* TaMo3 in Pm-3m, No. 221: r2SCAN average volume per atom 17 Å³ per atom
* TiFeOsSi in P4/nmm, No. 129: HSE06 theoretical smallest direct band-gap energy E_g,dir 0.96 eV
* CaPt2Zn2 in I4/mmm: r2SCAN hyperbolic bandwidth 0.00 eV, C* 4, CIE L* 79, a* value -4, CIELAB b* 1, smallest principal plasma frequency ħω_p 5.09 eV
* WMoC in R3m, No. 160: PET-OMat-S (machine-learned potential) minimum optical phonon frequency ω_min at the Γ point (imaginary modes negative) 122.0 cm⁻¹
* SnPb2S2Se in I4/mmm: PET-OMAD-S (machine-learned potential) formation energy from the elements -0.5 eV per atom
* CaLuRu4Ge4 in P4/mmm, No. 123: r2SCAN theoretical bandgap energy 0.0 eV
* A15 V3Pt: MACE-MPA-0 (machine-learned potential) formation energy from the elements -0.4 eV per atom
* GaAl2N3 in I4/mmm, No. 139, uniaxial strain ∥ [100]: +3%: revTPSS total energy per atom referenced to zero strain 10.69 meV atom⁻¹, axial stress under uniaxial loading (tensile positive) 12.86 GPa
* PdBe5 in F-43m, No. 216: r2SCAN+rVV10 magnetization M 0.0 μB/atom
* Sn2GeSe6 in C2/m, sheet, 2 layers: PBE+D3(BJ) energy of cleavage 0.4 J/m2
* Al in Fm-3m, at 10 GPa: PBEsol room-temperature resistivity 2 μΩ-cm; vs experiment: Al (fcc, Fm-3m) at ambient pressure: resistivity 2.82 μΩ cm (293 K)
* ScCu4Al in F-43m: r2SCAN average volume per atom 14 Å³ per atom
* TiW2B4 in Pmma: r2SCAN magnetization M 0.0 μB/atom
* AgSbSe2 in Fd-3m, No. 227: r2SCAN+rVV10 formation energy from the elements -0.2 eV per atom; vs experiment: AgSbSe2 (Fm-3m): formation enthalpy -91 kJ/mol, or -0.236 eV/atom (298 K, EMF)
* InAl2P2As in I-4m2, No. 119: PET-OMat-S (machine-learned potential) minimum optical phonon frequency ω_min at the Γ point (imaginary modes negative) 79.02 cm⁻¹, average lattice thermal conductivity at room temperature 27.14 W/mK, basal-plane (⊥ c) lattice thermal conductivity at room temperature 31.67 W/mK, isotropic average of the lattice thermal conductivity tensor at room temperature in the absence of isotopic disorder 27.22 W/mK
* CrOCl in Pmmn, No. 59, ultrathin sheet, 3-layer-thick film: r2SCAN+rVV10 energy of cleavage 0.3 J/m2